{"formula": "MnLiRb2F6", "sg": "Fm-3m", "xc": "PET-OMat-S (machine-learned potential)", "volume of the unit cell [Å³]": 582.8, "number of formula units Z": 4}
{"formula": "HgZnCu2La", "sg": "F222", "xc": "PBEsol", "volume of the unit cell [Å³]": 377.7, "number of atoms in the cell": 20}
{"formula": "SeOH2", "sg": "Pca21", "xc": "rev-vdW-DF2", "volume of the unit cell [Å³]": 195.8, "number of atoms in the cell": 16}
{"formula": "AuV8", "sg": "I4/mmm", "xc": "PBEsol", "volume of the unit cell (18 atoms) [Å³]": 240.4}
{"formula": "TaCuRbN2", "sg": "P-4m2", "xc": "PBE", "volume of the unit cell [Å³]": 94.22, "number of atoms in the cell": 5, "volume per atom [Å³]": 18.84}
{"formula": "VGeAs", "sg": "I4mm", "xc": "PET-OMat-S (machine-learned potential)", "volume of the unit cell (6 atoms) [Å³]": 90.21}
{"formula": "NbTiN2", "sg": "P2/m", "xc": "r2SCAN", "volume of the unit cell [Å³]": 123.2, "number of formula units Z": 3, "volume per atom [Å³]": 10.27}
{"formula": "BiBaO3", "sg": "I4/m", "xc": "r²SCAN+rVV10", "volume of the unit cell (20 atoms) [Å³]": 327.2, "volume per atom [Å³]": 16.36}
{"formula": "ZrHfBr5Cl", "sg": "Cm", "xc": "HSE06+D3(BJ)", "volume of the unit cell [Å³]": 460.9, "number of formula units Z": 2}
{"formula": "CdSr2PSb", "sg": "Cmc21", "xc": "PET-OMat-S (machine-learned potential)", "volume of the unit cell [Å³]": 617.9, "number of atoms in the cell": 20, "volume per atom [Å³]": 30.89}
{"formula": "RuHf2Ge2", "sg": "P4/mbm", "xc": "HSE06", "volume of the unit cell [Å³]": 169.9, "number of atoms in the cell": 10}
{"formula": "ZrHfEu2P4", "sg": "P2/m", "xc": "MACE-MPA-0 (machine-learned potential)", "remark": "not the ground state", "volume of the unit cell [Å³]": 173.5, "number of formula units Z": 1}
{"formula": "TaTiC", "sg": "F-43m", "xc": "r2SCAN", "volume of the unit cell [Å³]": 649.4, "number of atoms in the cell": 48}
{"formula": "SiGe", "sg": "R-3m", "xc": "r2SCAN", "volume of the unit cell (hexagonal axes) [Å³]": 256.3, "number of atoms in the cell": 12}
{"formula": "SnAg2Au", "sg": "P4/mmm", "xc": "r2SCAN", "volume of the unit cell [Å³]": 75.44, "number of atoms in the cell": 4, "volume per atom [Å³]": 18.86}
{"formula": "zinc-blende CdSe", "sg": "F-43m", "xc": "PBE", "volume of the unit cell [Å³]": 237.8, "number of formula units Z": 4}
{"formula": "Cd5S2Se2Te", "sg": "Cm", "xc": "PET-OMAD-S (machine-learned potential)", "volume of the unit cell [Å³]": 555.4, "number of formula units Z": 2, "volume per atom [Å³]": 27.77}
{"formula": "Ru3TaTi2", "sg": "Cmmm", "xc": "r2SCAN", "volume of the unit cell (12 atoms) [Å³]": 179.1}
{"formula": "Nb4Ta3Ag8SbO24", "sg": "I4/mmm", "xc": "HSE06", "volume of the unit cell (80 atoms) [Å³]": 984.8}
{"formula": "Ni3Co3Li2C2", "sg": "P-4m2", "xc": "RPBE", "volume of the unit cell [Å³]": 106.7, "number of atoms in the cell": 10}
{"formula": "BaW2O12P2", "sg": "P21/c", "xc": "r2SCAN", "volume of the unit cell [Å³]": 461.4, "number of atoms in the cell": 34}
{"formula": "Cu2Ta", "sg": "P6/mmm", "xc": "LDA", "volume of the unit cell [Å³]": 39.01, "number of formula units Z": 1, "volume per atom [Å³]": 13.00}
{"formula": "RuBaTe", "sg": "P-6m2", "xc": "PET-OMat-S (machine-learned potential)", "volume of the unit cell (Z = 1) [Å³]": 88.88}
{"formula": "LuTeF", "sg": "Pnma", "xc": "r²SCAN+rVV10", "volume of the unit cell (Z = 4) [Å³]": 279.0, "volume per atom [Å³]": 23.25}